DFT results

formula; symmetry; system; theory; remark; result
barium strontium nickel germanide BaSrNi4Ge2; P-6m2; -; r²SCAN; -; "V_zz(Ba) -22.3 ×10²¹ V/m²; electric field gradient asymmetry η at the barium nucleus 0.00; magnitude of the Ba quadrupole coupling constant 127 MHz; highest NQR transition frequency for Ba 63.6 MHz; V_zz(Sr) -9.00 ×10²¹ V/m²; electric field gradient asymmetry η at the strontium nucleus 0.00"
WMoSe3S; P-6m2; -; r2SCAN+rVV10 and r2SCAN; signs depend on the cell's orientation; piezo constant e22 0.09 C m⁻²
strontium silver iron fluoride SrAg2FeF8; P2/m; -; r2SCAN+U; -; volume 14.3 Å³/atom
La2GaN3; C2/c; interstitial N, in equilibrium with the phases into which the crystal would decompose; r2SCAN with HSE06 band edges; further charges may be stable; defect formation energy E^f for a mid-gap Fermi level 2.69 eV
BaRu2Ge2; Fddd; -; r²SCAN; -; "a-axis resistivity at room temperature 64 μΩ·cm; ρ (I ∥ b) at room temperature 50 μΩ·cm; resistivity ρ_c at room temperature 140 μΩ·cm"
Ba-Bi compound BaBi3; Pm-3m; -; r2SCAN, intrinsic part, bands filled at 300 K; -; "r²SCAN intrinsic SHC for a spin current polarized along its flow direction 0 ħ/e S/cm; spin-Hall conductivity (SHC) at the r²SCAN level 530 ħ/e S/cm"
YScSbTe; R3m; -; r2SCAN+rVV10; -; "hyperbolic window width 0.09 eV; ⟨ε_2^inter⟩ (800–2500 nm) 12"
lanthanum scandium telluride LaSc4Te6; Cmcm; -; r2SCAN+rVV10; -; "5d orbital population per La atom (occupied states) 1.9; 4f orbital population per La atom (occupied states) 0.2; DOS-weighted average of E − E_F over occupied La 4f states -2.43 eV; 3d orbital population per Sc atom (occupied states) 1.9; DOS-weighted average of E − E_F over occupied Sc 3d states -2.86 eV; 5s orbital population per Te atom (occupied states) 1.7"